DFT results

NaGaSn₇ (P4̄3m); r2SCAN+rVV10; unit cell volume (Z = 1): 278.8 Å³
TaSi₂ (P4/nmm); PET-OMAD-S (machine-learned potential); unit cell volume: 91.19 Å³; number of formula units Z: 2
BiSbTeS₂ (P2₁/c); r2SCAN+D4; unit cell volume (Z = 4): 575.0 Å³
CuGeSbI3 (P-3m1); r2SCAN; unit cell volume (Z = 2): 412.6 Å³
Rb₂LiAsF₆ (Fm3̄m); PET-MAD-S 1.6+D3(BJ) (machine-learned potential); unit cell volume (40 atoms): 573.2 Å³
chalcopyrite AgGaTe₂; PBEsol; unit cell volume (16 atoms): 476.4 Å³; volume per atom: 29.78 Å³
B2 FeCo (Pm3̄m); PBEsol; unit cell volume (Z = 1): 22.18 Å³; volume per atom: 11.09 Å³
B19 TiPt; PBE; unit cell volume: 62.72 Å³; number of atoms in the cell: 4